First-principles data

With r2SCAN, we obtain for Ti3CAs [Cmcm] a formation enthalpy of -1.0 eV/atom. With PET-OMAD-S (machine-learned potential), we obtain for SnAuZr [P-6m2] a formation enthalpy of -0.5 eV/atom. Calculations on chalcopyrite LiInTe2 [I-42d] with PBE yield a formation enthalpy of -0.6 eV/atom. With LAK, we obtain for Be2Pb2P3Sb [C2] (remark: doubtful: it includes the strain energy of another functional's geometry) a formation enthalpy of 0.0 eV/atom. Calculations on CrTi3Se8 [R-3m] with r2SCAN+rVV10 yield a formation enthalpy of -1.1 eV/atom. Calculations on a random mixed crystal of LaLuxSc1−xO3 (x = 0.125) [Pnma] with r2SCAN yield a formation enthalpy of -3.8 eV/atom. Calculations on PtCoHfMg [F-43m] with r2SCAN yield a formation enthalpy of -0.7 eV/atom. With r2SCAN, we obtain for Cu5ZnPt2 [I4/mmm] a formation enthalpy of -0.3 eV/atom. With r2SCAN, we obtain for AlZn2IrLa [Imm2] a formation enthalpy of -0.6 eV/atom. With r2SCAN, we obtain for Mo2HoKO8 [Pbcn] a formation enthalpy of -2.7 eV/atom. With r2SCAN, we obtain for TiNiPd6 [P4/mmm] a formation enthalpy of -0.3 eV/atom. Calculations on LiSrAl3N4 [P-1] with r2SCAN yield a formation enthalpy of -1.4 eV/atom.